{"compound": "tetragonal magnesium cadmium telluride (MgCd7Te8)", "space_group": "No. 121", "method": "DFT-PBEsol", "unit-cell volume (32 atoms) [Å³]": 1091}